DFT results

C12H14N2O3S3 (space group P-1) by r²SCAN+rVV10 shifted to the HSE06 gap → 589 nm index of refraction with vibration direction approximately normal to (100) 1.63, refractive index at 589 nm in a direction 34° from the b axis 1.92, refractive index n for 589 nm light polarised at 51° to the c axis 2.12
SiI<sub>2</sub>Br (space group C2/m) by r²SCAN+rVV10 shifted to the HSE06 gap → refractive index in the long-wavelength limit 2.00, clamped-ion dielectric permittivity ε(∞) 4.01, refractive index at a wavelength of 589 nm 2.07, Δn (long-wavelength limit) 0.215, Δn(589 nm) 0.246, V-number 19
OsAgCsCl6 (space group C2) by r²SCAN+rVV10 → calculated E<sub>g</sub> 0.45 eV
CsV<sub>5</sub>Se<sub>8</sub> (space group C2/m) by r²SCAN → magnetic moment per atom 0.71 Bohr magnetons per atom
ZrGe<sub>2</sub>F<sub>8</sub> (space group C2/m), electrons in the conduction band by r²SCAN with spin–orbit coupling → peak relaxation-time-normalized power factor at 300 K 13 ×10¹⁰ W/(m K² s), peak relaxation-time-normalized power factor at 600 K 14 ×10¹⁰ W/(m K² s), peak relaxation-time-normalized power factor at 900 K 13 ×10¹⁰ W/(m K² s)
Cu<sub>2</sub>HgGeSeS<sub>3</sub> (space group Cm), Cu vacancy defect (Vac<sub>Cu</sub>), in the growth regime where the defect forms most readily by r²SCAN with HSE06 band edges → E<sub>form</sub> (E<sub>F</sub> at midgap) 0.32 eV
Zn<sub>2</sub>CoF<sub>6</sub> (space group P4<sub>2</sub>/mnm) by r²SCAN+U+rVV10 (remark: the magnetic order is undecided) → magnetic moment per atom 0.00 Bohr magnetons per atom
K<sub>2</sub>IF<sub>7</sub> (space group C2/c) by r²SCAN shifted to the HSE06 gap → refractive index in the long-wavelength limit 1.62, clamped-ion dielectric permittivity ε(∞) 2.61, refractive index at a wavelength of 589 nm 1.65, Δn (long-wavelength limit) 0.041, Δn(589 nm) 0.036, V-number 29
FrIrTeO<sub>6</sub> (space group Imma) by r²SCAN → largest magnetic moment from the spin density integrated over an atomic sphere 0.66 Bohr magnetons, energy change from the most favourable altermagnetic order to the most favourable competing order -2.2 meV per magnetic atom
ordered In<sub>0.5</sub>Ga<sub>1.5</sub>O<sub>3</sub> (space group P-1), Cl substitutional on O (Cl<sub>O</sub>), 2i site at (0.24, 0.32, 0.4), under the growth conditions most favorable for the defect by r²SCAN with HSE06 band edges (remark: further charges may be stable) → formation energy (charge +1, Fermi level at VBM) -1.67 eV, formation energy (charge 0, Fermi level at VBM) 2.06 eV
K<sub>2</sub>AgTaTe<sub>4</sub> (space group Fddd) by r²SCAN+rVV10 → tantalum electric field gradient (V<sub>zz</sub>) -4.92 ×10²¹ V/m², EFG asymmetry parameter η at the Ta site 0.02, magnitude of the Ta quadrupole coupling constant 377 MHz, highest Ta NQR frequency 80.8 MHz, tellurium electric field gradient (V<sub>zz</sub>) 14.7 ×10²¹ V/m², EFG asymmetry parameter η at the Te site 0.30
SrPtAuIn (space group R3m) by r²SCAN → length of lattice vector a 4.674 Å, c-axis length 15.62 Å, D<sub>calc</sub> 10.02 g/cc, average nearest-neighbor distance ⟨d<sub>NN</sub>⟩ 2.844 Å